Calculations on Sc3Ni3Al (space group Cmcm) with r2SCAN meta-GGA yield a gravimetric H2 uptake in the first step of 0.60 %.